First-principles data

We ran DFT-r2SCAN on Ti₂Co₁₂P₇ in No. 174 and found that its ΔH_f is -0.65 eV per atom.

When Pt₅Ge in No. 12 is calculated with DFT-r2SCAN, the ΔH_f is -0.20 eV per atom.

When Rb₃PrNd₂Te₆ in No. 12 is calculated with r²SCAN+rVV10, the ΔH_f is -1.67 eV per atom.

We ran DFT-HSE06 on Ba₄C₃F in No. 221 (remark: doubtful: it includes the strain energy of another functional's geometry) and found that its ΔH_f is 0.44 eV per atom.